Calculated properties

Cr (110)/anti-CdI2-type Ta2C (01−11) by r2SCAN+rVV10 => W_sep 3.93 J/m^2, adhesion work (no more than twice the surface energy of the metal) 3.93 J/m^2, wetting angle 75.3 degrees, equilibrium interfacial distance d0 2.15 Å
AlWO4 (20-1) deposited on Ge (110) by r2SCAN+rVV10 => W_sep 1.12 J/m^2, shortest interatomic distance across the interface 1.95 Å, potential step due to the interface dipole 1.14 eV
Mg2SiO4 (101) deposited on CaH2 (001) by r2SCAN+rVV10 => W_sep 1.96 J/m^2, shortest interatomic distance across the interface 1.85 Å, potential step due to the interface dipole -0.58 eV
NdZn (110) deposited on InP (110) by r2SCAN+rVV10 (remark: this method failed a lab check: work of separation) => W_sep 1.81 J/m^2
P42/mnm CoGa3(100) on F-43m CdTe(110) by r2SCAN+rVV10 (remark: this method failed a lab check: work of separation) => W_sep 1.04 J/m^2
P-3m1 Ho2O2Se(01-11) on R-3m RbLuS2(10-11) by r2SCAN+rVV10 => W_sep 0.89 J/m^2, shortest interatomic distance across the interface 2.20 Å, potential step due to the interface dipole 1.17 eV
Pd (110) deposited on In2Si2O7 (110) by r2SCAN+rVV10 (remark: this method failed a lab check: work of separation) => W_sep 1.59 J/m^2
Fm-3m Pd(111) on P4/mmm FePt(101) by r2SCAN+rVV10 => W_sep 4.25 J/m^2, shortest interatomic distance across the interface 2.66 Å, ΔΦ (Pd relative to FePt) 0.606 eV
Fm-3m KI(110) on R-3 MgPdF6(01-12) by r2SCAN+rVV10 => W_sep 0.432 J/m^2, shortest interatomic distance across the interface 2.65 Å, potential step due to the interface dipole -1.80 eV
TaN (10-11) (P-6m2) deposited on Y2S3 (10-1) by r2SCAN+rVV10 (remark: this method failed a lab check: work of separation) => W_sep 2.27 J/m^2
LaSe (100) deposited on Fe (100), lattice match 2 by r2SCAN+rVV10 => W_sep 1.63 J/m^2, shortest interatomic distance across the interface 2.31 Å, ΔΦ (LaSe relative to Fe) -1.62 eV
Mg (0001) deposited on YAg (111) by r2SCAN+rVV10 => W_sep 1.67 J/m^2, shortest interatomic distance across the interface 2.62 Å, ΔΦ (Mg relative to YAg) 0.449 eV
RbHgF3 (110) deposited on SiC (110) (F-43m) by r2SCAN+rVV10 => W_sep 3.51 J/m^2, shortest interatomic distance across the interface 1.66 Å, potential step due to the interface dipole -0.27 eV
TiAl (001) deposited on CeO2 (111) by r2SCAN+rVV10 (remark: this method failed a lab check: work of separation) => W_sep 3.18 J/m^2
Sn (101) deposited on BeS (110) by r2SCAN+rVV10 (remark: this method failed a lab check: work of separation) => W_sep 0.365 J/m^2
Bi2Sn2O7 (110) deposited on Gd2Ti2O7 (110) by r2SCAN+rVV10 => W_sep 2.45 J/m^2, shortest interatomic distance across the interface 1.96 Å
Ta2Se3 (10-1) deposited on RbGeI3 (110) by r2SCAN+rVV10 (remark: this method failed a lab check: work of separation) => W_sep 0.21 J/m^2
hexagonal Si3N4 (10-10) deposited on BaSrTi2O6 (100) [perovskite (110)] by r2SCAN+rVV10 => W_sep 1.68 J/m^2, shortest interatomic distance across the interface 1.63 Å, potential step due to the interface dipole 1.10 eV
Ir (111)/Ga2O3 (100) (β-gallia type) by r2SCAN+rVV10 (remark: this method failed a lab check: a work of adhesion's change between two substrates) => W_sep 0.930 J/m^2, adhesion work (no more than twice the surface energy of the metal) 0.926 J/m^2, wetting angle 133 degrees
CsPbCl3 (100) deposited on Ar (100) by r2SCAN+rVV10 => W_sep 0.0976 J/m^2, shortest interatomic distance across the interface 3.83 Å, potential step due to the interface dipole 0.0140 eV
AlAs (111)A deposited on AlP (111)B, lattice match 3 by r2SCAN+rVV10 => W_sep 2.97 J/m^2, shortest interatomic distance across the interface 2.37 Å, interface dipole barrier -0.52 eV
La3TaO7 (110) deposited on Ba2ZnAs2 (110) by r2SCAN+rVV10 => W_sep 1.34 J/m^2, shortest interatomic distance across the interface 2.43 Å, potential step due to the interface dipole -1.44 eV
Ca2Sn (001) deposited on BaO2 (001) by r2SCAN+rVV10 => W_sep 2.16 J/m^2, shortest interatomic distance across the interface 2.06 Å, potential step due to the interface dipole -0.07 eV
hexagonal BN (0001) deposited on BaSiO3 (001) by r2SCAN+rVV10 => W_sep 0.496 J/m^2, shortest interatomic distance across the interface 1.54 Å, potential step due to the interface dipole 0.981 eV
VB (010) deposited on cubic CdSe (110) by r2SCAN+rVV10 (remark: this method failed a lab check: work of separation) => W_sep 2.11 J/m^2
Im-3m Li(100) on Pm-3m ScRh3(100) by r2SCAN+rVV10 => W_sep 3.01 J/m^2, shortest interatomic distance across the interface 2.53 Å, ΔΦ (Li relative to ScRh3) -1.84 eV
NiGe (101) deposited on RbLuS2 (0001) by r2SCAN+rVV10 (remark: this method failed a lab check: work of separation) => W_sep 0.43 J/m^2
R-3m NaTmS2(10-14) on C2/c Bi2Se3O10(100) by r2SCAN+rVV10 => W_sep 0.744 J/m^2, shortest interatomic distance across the interface 2.24 Å, potential step due to the interface dipole -1.43 eV
P63/mmc Be(0001) on P63/mmc La(0001) by r2SCAN+rVV10 => W_sep 2.81 J/m^2, shortest interatomic distance across the interface 2.80 Å, ΔΦ (Be relative to La) 2.02 eV
Fm-3m Pd(100) on P42/n Zr3Ge(100) by r2SCAN+rVV10 => W_sep 4.69 J/m^2, shortest interatomic distance across the interface 2.44 Å, ΔΦ (Pd relative to Zr3Ge) 1.73 eV
PrCd (100) deposited on Ba3Nb2O8 (01-12) by r2SCAN+rVV10 (remark: this method failed a lab check: work of separation) => W_sep 0.987 J/m^2
HoNiSb (110) deposited on cubic CdSe (110) by r2SCAN+rVV10 => W_sep 1.78 J/m^2, shortest interatomic distance across the interface 2.47 Å, potential step due to the interface dipole -0.82 eV